Computed values

r²SCAN predicts that Hg₄OF₆ (space group P6₃mc) has a Pugh ratio (K/G) of 5.30, a longitudinal elastic wave velocity (vl) of 3.53 km/s, a transverse elastic wave velocity vt of 1.37 km/s, an average acoustic velocity of 1.55 km/s, a Debye temperature of 190 K and a lower limit of lattice thermal conductivity of 0.59 W/m·K.

r2SCAN with HSE06 band edges gives Cr substituting for Ge (Cr_Ge) in BaGeF₆ (space group R3̄m) (remark: Its formation energy is below zero at every Fermi level, so either the crystal takes up this defect in bulk, or a competing phase that would limit it isn't listed) a zero-phonon line for electron capture in charge state 0 of 4.43 eV, a relaxation energy E_rel (electron capture, initial charge 0) of 1.44 eV, a ⟨ħω⟩ (e⁻ capture, initial q = 0) of 65 meV, a lower limit on the Huang–Rhys factor for electron capture by a center of charge 0 of 22.0, a classical electron capture barrier for charge state 0 of 1.55 eV and a peak photon energy emitted if electron capture by the 0 charge state is radiative of 2.99 eV.

r2SCAN+rVV10 gives C12H18N4O6 (space group P21/c) an E_above_hull of 326 meV/atom, an atomisation energy per atom of 4.53 eV/atom and a mass density of 1.45 g/cm3.

r²SCAN predicts that the Ir₃Si₇ (110) surface (space group Im3̄m) (a half layer of Si termination above IrSi) has an out-of-plane displacement of outer silicon atoms (positive away from the slab centre) of -0.18 Å.